vdW-DF-cx run on In4TeSe2S in P3m1 finished: conventional cell volume = 239.6 Å³, number of formula units Z = 1
r2SCANh run on Ti5O9 in P-1 finished: conventional cell volume = 294.6 Å³, number of atoms in the cell = 28
r2SCAN+D4 run on Ga2SeS in P-3m1 finished: conventional cell volume = 185.0 Å³, number of atoms in the cell = 8
HISS+SOC run on WB4 in P63/mmc finished: conventional cell volume (10 atoms) = 80.95 Å³
r2SCAN+rVV10 run on rock-salt MgSe in Fm-3m finished: conventional cell volume = 162.0 Å³, number of formula units Z = 4, volume per atom = 20.25 Å³
r²SCAN run on K2NiSe2 in Immm finished: conventional cell volume = 256.2 Å³, number of atoms in the cell = 10
rev-vdW-DF2 run on SnSSe in C2/m finished: conventional cell volume = 303.1 Å³, number of formula units Z = 4
r2SCAN+D3(BJ) run on HfSnO4 in I-4m2 finished: conventional cell volume (12 atoms) = 165.7 Å³
vdW-DF2 run on H3PO4 in P2_1/c finished: conventional cell volume = 336.3 Å³, number of atoms in the cell = 32
r²SCAN run on InBi in P4/nmm (remark: doubtful: it relaxed to a cell whose proportions differ from the given one's by over 8%) finished: conventional cell volume = 126.3 Å³, number of atoms in the cell = 4
HSE06+D3(BJ) run on C12H8N2Te4 in P-1 finished: conventional cell volume (Z = 1) = 325.0 Å³, volume per atom = 12.50 Å³
r²SCAN run on Y2SnSe4 in C2/m finished: conventional cell volume (14 atoms) = 416.3 Å³, volume per atom = 29.74 Å³
PET-OMAD-S+D3(BJ) (machine-learned potential) run on CsSnBiBr6 in P-31c (remark: doubtful: it relaxed to a cell whose proportions differ from the given one's by over 8%) finished: conventional cell volume (18 atoms) = 691.7 Å³
LDA run on W2CoNi in P4/mmm (remark: not the ground state; doubtful) finished: conventional cell volume = 51.00 Å³, number of atoms in the cell = 4
r²SCAN run on CaZr2Rh3 in P4/mmm finished: conventional cell volume (Z = 1) = 112.5 Å³, volume per atom = 18.75 Å³
PET-OMat-S (machine-learned potential) run on MgHgS2 in P4/mmm finished: conventional cell volume = 80.05 Å³, number of formula units Z = 1, volume per atom = 20.01 Å³
r2SCAN+SOC run on Zr2N in P42/mnm finished: conventional cell volume = 96.82 Å³, number of formula units Z = 2
rev-vdW-DF2 run on Co2Al2SiGe in Imma finished: conventional cell volume = 330.6 Å³, number of atoms in the cell = 24, volume per atom = 13.77 Å³
GGA-PBE run on MnP-type NiSi in Pnma finished: conventional cell volume (Z = 4) = 97.81 Å³, volume per atom = 12.23 Å³
r2SCAN+rVV10 run on C15H17F2NO in P-1 finished: conventional cell volume (72 atoms) = 608.4 Å³
r2SCAN+rVV10 run on TmWO3(PO4) in P-1 finished: conventional cell volume = 986.4 Å³, number of atoms in the cell = 80
r2SCAN0 run on Mg8WO4(SO4)7 in Cm finished: conventional cell volume = 1070 Å³, number of atoms in the cell = 96
GFN1-xTB (tight binding) run on Si5GeSn4 in R3m finished: conventional cell volume (hexagonal axes) = 792.9 Å³, number of atoms in the cell = 30
r2SCAN+rVV10 run on PbSe2 in Pa-3 finished: conventional cell volume = 370.0 Å³, number of atoms in the cell = 12, volume per atom = 30.83 Å³
r²SCAN run on Ti2Co3Si in P6_3/mmc finished: conventional cell volume (12 atoms) = 144.6 Å³
r2SCAN+rVV10 run on RbCl2F in P4/mmm finished: conventional cell volume = 104.4 Å³, number of formula units Z = 1
GGA-PBEsol run on FeSb2 in Pnnm finished: conventional cell volume (Z = 2) = 115.8 Å³, volume per atom = 19.29 Å³
GGA-PBEsol run on NbW2 in P-3m1 finished: conventional cell volume (3 atoms) = 48.54 Å³, volume per atom = 16.18 Å³
SevenNet-l3i5+D3(BJ) (machine-learned potential) run on Sb2S3 in Pnma finished: conventional cell volume (20 atoms) = 467.6 Å³
PET-MAD-S 1.6 (machine-learned potential) run on WRuPtPd in Pmmm finished: conventional cell volume (4 atoms) = 58.73 Å³
r2SCAN+rVV10 run on Rh4GaGeAs2 in Pm finished: conventional cell volume (8 atoms) = 120.8 Å³
r²SCAN run on RhRuTe4 in P2_1/c finished: conventional cell volume (12 atoms) = 270.6 Å³